First-principles data

compound & space group & method & mean distance from the La site to its 8 nearest neighbours [Å] \\
\hline
SrLaF5 & C2/c & r2SCAN meta-GGA & 2.406 \\